| Compound | Symmetry | Functional | Result |
|---|---|---|---|
| ZnTa2N4 | P4122 | r2SCAN meta-GGA | cell volume V 332.4 Å³; number of atoms in the cell 28; volume per atom 11.87 Å³ |
| ZrN | P63/mmc | GGA-PBE | cell volume V 50.15 Å³; number of atoms in the cell 4 |